Computed values

Crystal & Symmetry & Functional & Volume per atom [A^3/atom] \\
\hline
triclinic Sc₂Fe & P-1, No. 2 & DFT-r2SCAN & 19.8 \\
Sr2BiNiO6 & P21/c & r2SCAN+U & 13.0 \\